First-principles data

Calculations on the Y-Ag-Mg-Ga compound Y2Ag2MgGa2 (C2/m, no. 12) with r2SCAN yield a volume of the unit cell (14 atoms) of 296.5 Å³. With r²SCAN+rVV10, we obtain for defect chalcopyrite mercury gallium telluride a volume of the unit cell of 445.5 Å³, a number of formula units Z of 2 and a volume per atom of 31.82 Å³. With r2SCAN, we obtain for La2Y68Th3Mo11O144 (P1, no. 1) a volume of the unit cell (228 atoms) of 3124 Å³ and a volume per atom of 13.70 Å³. With PBEsol, we obtain for magnesium metastannate (R-3c, no. 167) a volume of the unit cell (hexagonal axes) of 345.6 Å³ and a number of atoms in the cell of 30.